Simulation summary

crystal  symmetry  theory  result
orthorhombic NiGe  -  r2SCAN  cell volume (8 atoms) 106.2 Å³; volume per atom 13.28 Å³
ScBi  Fm-3m  LDA  unit cell volume 203.4 Å³; number of atoms in the cell 8
wurtzite InAs  P63mc  SCAN  unit cell volume 113.0 Å³; number of formula units Z 2; volume per atom 28.25 Å³
WP2  C2/m  r2SCAN  unit cell volume 176.4 Å³; number of formula units Z 4
In2SnSe  I-42d  r²SCAN+rVV10  volume of the unit cell 521.1 Å³; number of atoms in the cell 16
HgZn4STe4  R3m  r²SCAN50+SOC  unit cell volume (hexagonal axes) 827.7 Å³; number of formula units Z 3
Pb2BiNbO6  C2/m  PBEsol  unit cell volume 296.5 Å³; number of atoms in the cell 20; volume per atom 14.82 Å³
Bi2CoO2F4  P-1  r²SCAN+U  cell volume 240.7 Å³; number of atoms in the cell 18; volume per atom 13.37 Å³
KNb3Mo2O14  R-3m  HSE06  cell volume (hexagonal axes, Z = 3) 970.8 Å³; volume per atom 16.18 Å³
Zr4Ag3Pd5Sn4  P-43m  PBEsol  unit cell volume (16 atoms) 288.9 Å³
GeZr3O8  I-42m  PBEsol  unit cell volume (24 atoms) 260.7 Å³
NiGeSb  R-3m  r2SCAN  cell volume (hexagonal axes) 356.6 Å³; number of atoms in the cell 18
Ba2PbIrO6  C2/m  r2SCAN  unit cell volume 318.4 Å³; number of formula units Z 2
Fe2UI8  C2/m  r²SCAN+U+rVV10  cell volume V (Z = 2) 885.3 Å³; volume per atom 40.24 Å³
Si5S2  P-4m2  r²SCAN+D4  volume of the unit cell (7 atoms) 146.8 Å³
As2Te3  C2/m  PBE+D4  volume of the conventional unit cell (20 atoms) 558.0 Å³; volume per atom 27.90 Å³
NbV2Se2S4  P3m1  r²SCAN+rVV10  volume of the conventional unit cell (9 atoms) 178.7 Å³
Ti2Br5Cl  Amm2  HSE06+D3  cell volume 468.1 Å³; number of atoms in the cell 16; volume per atom 29.26 Å³
Na2As  I4/mcm  r2SCAN  volume of the conventional unit cell 311.9 Å³; number of formula units Z 4; volume per atom 25.99 Å³
YHfSb  P4/nmm  r²SCAN+rVV10  volume of the unit cell 148.5 Å³; number of formula units Z 2
CrPd3Au2  Cmmm  r2SCAN  unit-cell volume (Z = 4) 375.6 Å³
Sr2SSe  R3m  PET-OMat-S+D3(BJ) (machine-learned potential)  unit cell volume (hexagonal axes) 343.2 Å³; number of formula units Z 3
CdZnSe2  P3m1  LDA  conventional cell volume 98.26 Å³; number of atoms in the cell 4; volume per atom 24.57 Å³
In4Sb3P  Cm  PET-MAD-S 1.6 (machine-learned potential)  conventional cell volume (16 atoms) 519.4 Å³